PET-MAD-S 1.6 (machine-learned potential) predicts that Ca4Cl5F3 [P-43m] has a unit cell volume of 252.7 Å³ and a number of atoms in the cell of 12.

r²SCAN+rVV10 gives LaP₇ [P2₁/c, No. 14] a unit cell volume (Z = 4) of 651.2 Å³ and a volume per atom of 20.35 Å³.

CHGNet 0.3.0 (machine-learned potential) predicts that B2 LaZn has a unit cell volume (Z = 1) of 53.04 Å³ and a volume per atom of 26.52 Å³.

GGA-PBEsol gives IrAl₅ [P4/mmm, No. 123] a unit cell volume of 92.66 Å³ and a number of atoms in the cell of 6.

HSEsol predicts that PdSb₃₂O₄₇ [P1, No. 1] has a unit cell volume of 1323 Å³, a number of formula units Z of 1 and a volume per atom of 16.54 Å³.

r²SCAN gives K₈Bi₃Pa₅O₂₄ [P4/m, No. 83] a unit cell volume (Z = 1) of 626.8 Å³ and a volume per atom of 15.67 Å³.

r²SCAN predicts that ZnPd₂SiO₅ [P222₁, No. 17] has a unit cell volume of 888.5 Å³ and a number of formula units Z of 8.

r²SCAN gives Ba₂Ca₂Zn₂Bi₃As [Cm, No. 8] a unit cell volume of 638.7 Å³ and a number of atoms in the cell of 20.